First-principles data

| formula | symmetry | system | functional | remark | result |
|---|---|---|---|---|---|
| trigonal GaAl2N3 | P3m1, #156 | biaxial ε∥ = -1%, (0001) plane | DFT-PBE | - | direction-averaged hole mass mh (harmonic mean) 0.699 m₀; energy difference ΔE with respect to the unstrained lattice 3.132 meV per atom; mean in-plane stress σ∥ (positive = tensile) -4.505 GPa |
| tetragonal SrCu2Se2 | I4/mmm, #139 | - | DFT-PBEsol | doubtful | direction-averaged hole mass mh (harmonic mean) 1.137 m₀ |